First-principles data

[r2SCAN meta-GGA] La2P4O13 (space group C2/c): vibrational entropy at 50 K = 27 J/(mol K), vibrational entropy at 100 K = 93 J/(mol K), vibrational entropy at 200 K = 222 J/(mol K), vibrational entropy at 298 K = 332 J/(mol K), vibrational entropy at 600 K = 583 J/(mol K), vibrational entropy at 1000 K = 802 J/(mol K)
[r2SCAN+rVV10] orthorhombic TiNF (space group Pmmn): vibrational entropy at 50 K = 2.7 J/(mol K), vibrational entropy at 100 K = 11.4 J/(mol K), vibrational entropy at 200 K = 33.6 J/(mol K), vibrational entropy at 298 K = 53.7 J/(mol K), vibrational entropy at 600 K = 98.1 J/(mol K), vibrational entropy at 1000 K = 134.4 J/(mol K)
[r2SCAN+rVV10] tetragonal Ag2SiTe4 (space group I-42m): energy above the convex hull = 95 meV/atom, crystal binding energy relative to isolated atoms = 3.00 eV per atom, DOS(EF) = 0.66 per eV per atom, γ_bare = 10.78 mJ/(mol K²), crystallographic density Dx = 5.97 g cm⁻³, ΔEf with SOC = 0.018 eV per atom
[r2SCAN meta-GGA] W63Mo37 glass (remark: a learned potential made the glass; some cells are partly ordered): vibrational contribution to the entropy at room temperature = 4.39 k_B per atom, zero-point vibrational energy = 27.5 meV/atom
[r2SCAN meta-GGA] rhombohedral NiIr (space group R-3m): energy above the convex hull = 90 meV/atom, crystal binding energy relative to isolated atoms = 5.82 eV per atom, DOS(EF) = 1.10 per eV per atom, γ_bare = 5.20 mJ/(mol K²), crystallographic density Dx = 16.39 g cm⁻³, ΔEf with SOC = 0.062 eV per atom
[r2SCAN+rVV10] MgSnAsP (space group I212121): vibrational entropy at 50 K = 15.6 J/(mol K), vibrational entropy at 100 K = 42.4 J/(mol K), vibrational entropy at 200 K = 90.0 J/(mol K), vibrational entropy at 298 K = 124.4 J/(mol K), vibrational entropy at 600 K = 190.4 J/(mol K), vibrational entropy at 1000 K = 240.8 J/(mol K)
[r2SCAN meta-GGA] Hf2PdAu6 (space group C2/m): energy above the convex hull = 87 meV/atom, crystal binding energy relative to isolated atoms = 4.59 eV per atom, DOS(EF) = 0.37 per eV per atom, γ_bare = 7.83 mJ/(mol K²), crystallographic density Dx = 17.05 g cm⁻³, ΔEf with SOC = -0.463 eV per atom
[PBEsol+DMFT] hexagonal CaLaPt2Ni6B2 (space group P6/mmm): γ = 10.24 mJ/(mol K²)
[r2SCAN meta-GGA] orthorhombic MgTi5Rh6 (space group Immm): energy above the convex hull = 28 meV/atom, crystal binding energy relative to isolated atoms = 5.61 eV per atom, DOS(EF) = 1.00 per eV per atom, γ_bare = 28.2 mJ/(mol K²), crystallographic density Dx = 8.27 g cm⁻³
[r2SCAN meta-GGA] hexagonal CaCu2Sn (space group P6_3/mmc): energy above the convex hull = 112 meV/atom, crystal binding energy relative to isolated atoms = 3.55 eV per atom, DOS(EF) = 0.35 per eV per atom, γ_bare = 3.28 mJ/(mol K²), crystallographic density Dx = 5.76 g cm⁻³, ΔEf with SOC = -0.264 eV per atom
[r2SCAN meta-GGA] rhombohedral VB3 (space group R-3m): wavenumber of the lowest-lying optical phonon at the Brillouin zone centre (negative if imaginary) = 292.8 cm^-1, coefficient of linear expansion at room temperature averaged over the three principal axes = 5.511 10⁻⁶/K, macroscopic Grüneisen parameter at room temperature = 1.122, heat capacity at room temperature under constant pressure = 61.28 J/(mol K), S_298.15 = 41.56 J/(mol K)
[r2SCAN+rVV10] hexagonal Na2Se2 (space group P6_3/mmc): vibrational entropy at 50 K = 22.8 J/(mol K), vibrational entropy at 100 K = 62.0 J/(mol K), vibrational entropy at 200 K = 120.0 J/(mol K), vibrational entropy at 298 K = 157.6 J/(mol K), vibrational entropy at 600 K = 225.6 J/(mol K), vibrational entropy at 1000 K = 276.4 J/(mol K) [measured: NaSe (P-62m): standard entropy 62.8 J/(mol K) (298 K)]
[PBEsol+DMFT] orthorhombic W3TiSe4Te4 (space group Pmm2): γ = 8.10 mJ/(mol K²)
[r2SCAN meta-GGA] BaMg2Ir (space group Cmcm): energy above the convex hull = 18 meV/atom, crystal binding energy relative to isolated atoms = 3.44 eV per atom, DOS(EF) = 0.56 per eV per atom, γ_bare = 5.28 mJ/(mol K²), crystallographic density Dx = 6.02 g cm⁻³, ΔEf with SOC = -0.272 eV per atom
[r2SCAN meta-GGA] Mg9GaSn2 (space group P4/mmm): energy above the convex hull = 49 meV/atom, crystal binding energy relative to isolated atoms = 2.19 eV per atom, DOS(EF) = 0.32 per eV per atom, γ_bare = 8.9 mJ/(mol K²), crystallographic density Dx = 3.38 g cm⁻³, ΔEf with SOC = -0.122 eV per atom
[r2SCAN meta-GGA] tetragonal Am2PoO2 (space group I4/mmm): energy above the convex hull = 0.0 meV/atom, crystal binding energy relative to isolated atoms = 5.12 eV per atom, DOS(EF) = 0.61 per eV per atom, γ_bare = 7.25 mJ/(mol K²), crystallographic density Dx = 11.27 g cm⁻³, ΔEf with SOC = -2.681 eV per atom
[r2SCAN meta-GGA] Nb2MnIr5 (space group Amm2): energy above the convex hull = 7 meV/atom, crystal binding energy relative to isolated atoms = 7.07 eV per atom, DOS(EF) = 0.37 per eV per atom, γ_bare = 7.04 mJ/(mol K²), crystallographic density Dx = 16.83 g cm⁻³, ΔEf with SOC = -0.606 eV per atom
[a learned potential, harmonic, at constant volume, without any electrons' part, on a structure that the potential relaxed and DFT didn't] Zr27Ti26C54As (space group P-1), element: As: constant-volume heat capacity CV at 298 K (MLIP, harmonic approximation) = 1933 J/(mol K)
[DFT (PBEsol)] orthorhombic Sc3InN4 (space group Pmmm): wavenumber of the lowest-lying optical phonon at the Brillouin zone centre (negative if imaginary) = 125.4 cm^-1, coefficient of linear expansion at room temperature averaged over the three principal axes = 8.560 10⁻⁶/K, macroscopic Grüneisen parameter at room temperature = 1.857, heat capacity at room temperature under constant pressure = 158.72 J/(mol K), S_298.15 = 142.56 J/(mol K)
[PBEsol+DMFT] SrRh2Zn2 (space group I4/mmm): γ = 5.295 mJ/(mol K²)
[r2SCAN meta-GGA] Ni2In3 with Al on 2 of 12 In sites: relative formation volume = -10.9 %, heat of formation = -0.280 eV/atom, ΔE vs. competing phases = 0.026 eV/atom
[r2SCAN meta-GGA] tetragonal NbV4Mn5 (space group P4/mmm): energy above the convex hull = 8 meV/atom, crystal binding energy relative to isolated atoms = 4.30 eV per atom, DOS(EF) = 0.50 per eV per atom, γ_bare = 11.7 mJ/(mol K²), crystallographic density Dx = 6.90 g cm⁻³
[r2SCAN meta-GGA] MnRhPdPt (space group Pmmm): energy above the convex hull = 56 meV/atom, crystal binding energy relative to isolated atoms = 4.96 eV per atom, DOS(EF) = 0.84 per eV per atom, γ_bare = 7.92 mJ/(mol K²), crystallographic density Dx = 13.17 g cm⁻³, ΔEf with SOC = -0.339 eV per atom
[PET-OMAD-S (machine-learned potential)] cubic Hf3SiO8 (space group P-43m): wavenumber of the lowest-lying optical phonon at the Brillouin zone centre (negative if imaginary) = 99.77 cm^-1, coefficient of linear expansion at room temperature averaged over the three principal axes = 5.911 10⁻⁶/K, macroscopic Grüneisen parameter at room temperature = 1.507, heat capacity at room temperature under constant pressure = 215.2 J/(mol K), S_298.15 = 202.3 J/(mol K)